fluorite-type PtAl2 (#225), P = 3 GPa by DFT-PBEsol → min. optical phonon freq. at Γ (imag. as negative) 249.0 cm⁻¹, e-ph coupling constant 0.400, electron MFP at 300 K 13.70 nm
Pd3Si (Pnma), no spin by DFT-r2SCAN → volumetric mass density 9.94 g/cm^3, crystal binding energy relative to isolated atoms 4.85 eV/atom, electronic density of states at the Fermi level N(EF) 0.203 per eV per atom; vs experimental value: Pd3Si (Pnma): density = 10.118 g/cm³ (X-ray)
cubic CsCdCl3 (#221) by PBEsol+D3 → CBM effective mass 0.24 m_e
ordered Mg0.75Cd0.25Ag (#229) by DFT-PBEsol → K0 79 GPa
FeOF (#31) by r2SCAN+rVV10 → FM stabilisation energy with both spin configurations on a common structure -394.0 meV per magnetic atom, change in E_AFM − EFM per 1% volume expansion 10.62 meV per magnetic atom, volume change on going from antiparallel to parallel spin order 3.00 %, ratio of magnetic moment magnitudes, parallel to antiparallel spin order 1.05, −Δ(EFM − E_AFM)/(EFM − E_AFM) for a 1% volume increase 2.7 %, E(FM) − E(AFM) with both orders on one fixed structure 394 meV per magnetic atom
Hf2ZrC3 (P-3m1) by optB88-vdW → atomic volume 12.7 A^3/atom
Ac2Au2In (#127) by DFT-r2SCAN → volumetric mass density 10.93 g/cm^3, E_compound − E_competing phases -13 meV atom⁻¹, crystal binding energy relative to isolated atoms 4.13 eV/atom, electronic density of states at the Fermi level N(EF) 0.61 per eV per atom
BPO4 (#20) by G0W0 with the Bethe-Salpeter equation (from r2SCAN) → calculated optical bandgap at the G0W0/BSE level 9.69 eV, energy of the lowest-lying direct excitonic state at the G₀W₀+BSE level 9.69 eV, calculated electron–hole binding energy counted in the optical gap E_opt 1.05 eV
Au2PbP2 (#63) by r2SCAN+rVV10 → net magnetic moment μ 0.00 μ_B/atom
Mo6PtAl (Pm-3), neutral Mo vacancy, 32-atom cell, from the pure elements by SevenNet-0 (machine-learned potential) → defect formation enthalpy ΔHf 2.05 eV
Ge5Sn (#119) by DFT-PBEsol → volumetric mass density 5.399 g/cm^3, mean NN distance 2.502 Å, lattice parameter along the a axis 4.114 Å, lattice parameter c 17.51 Å, Sn-site bond length averaged over the 4 nearest neighbours 2.606 Å
La2IrAs (#141) by r2SCAN+rVV10 → net magnetic moment μ 0.00 μ_B/atom
NaNi2P2 (#139) by r2SCAN+rVV10 → net magnetic moment μ 0.00 μ_B/atom
Li4SiO4 (#114) by DFT-HSE06 → calculated E_gap 7.12 eV
KAs4O6Br (#191), in the unit cell of KAs4O6Cl by DFT-PBEsol → CBM effective mass 0.39 m_e
CaAc3P2Te2 (#166) by isotropic Eliashberg theory in PBEsol → superconducting transition temperature from isotropic Eliashberg theory 0.0 K